DFT results

DFT-HSE06 run on rhombohedral In2BiRbCl6 (#146) finished: cell volume V (hexagonal axes, Z = 3) = 1107 Å³
DFT-PBE run on trigonal ZrHf2S6 (#162) finished: cell volume V = 238.1 Å³, number of atoms in the cell = 9, volume per atom = 26.46 Å³
DFT-PBEsol run on trigonal GaZnNi4Hf2 (#149) finished: cell volume V = 332.3 Å³, number of formula units Z = 3, volume per atom = 13.85 Å³
r2SCAN+SOC run on hexagonal ScLu3B8 (#191) finished: cell volume V (12 atoms) = 129.9 Å³, volume per atom = 10.83 Å³
DFT-PBEsol run on monoclinic Bi3In2Ga3Sb2 (#5) finished: cell volume V (Z = 2) = 653.3 Å³
MACE-MPA-0 (machine-learned potential) run on Y2PtZnO6 (R-3) finished: cell volume V (hexagonal axes) = 375.9 Å³, number of atoms in the cell = 30
DFT-PBEsol run on tetragonal Cu4IrRh (#123) finished: cell volume V = 73.70 Å³, number of formula units Z = 1
PET-OMat-S (machine-learned potential) run on tetragonal CdGeS2 (#123) finished: cell volume V = 81.95 Å³, number of formula units Z = 1
r2SCAN+rVV10 run on rhombohedral Hf2AsSe2 (#166) finished: cell volume V (hexagonal axes, 15 atoms) = 341.8 Å³
SevenNet-0 (machine-learned potential) run on rhombohedral Tl2BaSe2O8 (#166) finished: cell volume V (hexagonal axes) = 720.2 Å³, number of atoms in the cell = 39
DFT-r2SCAN run on Pb3HgSe2Te2 (P3m1) finished: cell volume V = 320.7 Å³, number of atoms in the cell = 8
DFT-HSE06 run on tetragonal Bi3O4I (#123) finished: cell volume V (Z = 1) = 153.2 Å³